DFT (r2SCAN) run on half-Heusler LiAlSi (remark: signs depend on the cell's orientation) finished: electrons' part of the Pockels coefficient (r41) = 1.46 pm/V
r2SCAN and r2SCAN+rVV10 run on CdInPSe [#160] (remark: signs depend on the cell's orientation) finished: electrons' part of the Pockels coefficient (r33) = -4.42 pm/V, electrons' part of the Pockels coefficient (r22) = 2.84 pm/V, electrons' part of the Pockels coefficient (r51) = 1.90 pm/V, electrons' part of the Pockels coefficient (r13) = 1.87 pm/V
DFT (r2SCAN) run on NaMg4V3O12 [#122] (remark: signs depend on the cell's orientation) finished: electrons' part of the Pockels coefficient (r41) = 0.37 pm/V, electrons' part of the Pockels coefficient (r63) = 0.34 pm/V
DFT (r2SCAN) run on Ag2ZnSiO4 [Pc] (remark: signs depend on the cell's orientation) finished: electrons' part of the Pockels coefficient (r11) = 5.32 pm/V, electrons' part of the Pockels coefficient (r31) = -1.53 pm/V, electrons' part of the Pockels coefficient (r53) = -1.52 pm/V, electrons' part of the Pockels coefficient (r33) = -0.46 pm/V, electrons' part of the Pockels coefficient (r23) = -0.37 pm/V, electrons' part of the Pockels coefficient (r13) = -0.38 pm/V
DFT (r2SCAN) run on Ca2GeSiN4 [I-4] (remark: signs depend on the cell's orientation) finished: electrons' part of the Pockels coefficient (r63) = -1.16 pm/V, electrons' part of the Pockels coefficient (r41) = -1.21 pm/V, electrons' part of the Pockels coefficient (r51) = 0.36 pm/V, electrons' part of the Pockels coefficient (r13) = 0.34 pm/V
DFT (r2SCAN) run on BeZnGe2As4 [#82] (remark: signs depend on the cell's orientation) finished: electrons' part of the Pockels coefficient (r63) = -2.82 pm/V, electrons' part of the Pockels coefficient (r41) = -2.76 pm/V, electrons' part of the Pockels coefficient (r51) = 0.36 pm/V, electrons' part of the Pockels coefficient (r13) = 0.37 pm/V
DFT (r2SCAN) run on BaSrAg2Te2F2 [#99] (remark: signs depend on the cell's orientation) finished: electrons' part of the Pockels coefficient (r13) = 0.33 pm/V, electrons' part of the Pockels coefficient (r33) = -0.14 pm/V, electrons' part of the Pockels coefficient (r51) = 0.43 pm/V